KMgP (P4/nmm), at T = 300 K; DFT (r2SCAN); median heat-carrier speed in the most thermally conductive direction: 2.2 km s⁻¹; median phonon lifetime (heat-carrying modes, κ$_{max}$ direction): 6.5 ps
MgPSe$_{2}$S (C2/m), at T = 600 K; r2SCAN+rVV10; median v$_{g}$ of heat-carrying phonons along the direction of lowest κ: 1.6 km s⁻¹; median relaxation time of heat-carrying phonons along the lowest-κ direction: 21 ps